DFT results

[GGA-PBE] BaPbHfZrO6 [Pmmm]: volume of the conventional unit cell (Z = 1) = 147.9 Å³
[r²SCAN] LiMgAgC4 [Cm]: volume of the unit cell = 220.4 Å³, number of formula units Z = 2